Cu2Pt7Pd3 (space group P2/m, #10) by r2SCAN -> volume 14.9 A^3/atom
In3NiSc12 (space group P4/mmm, #123) by r2SCAN -> volume 22.2 A^3/atom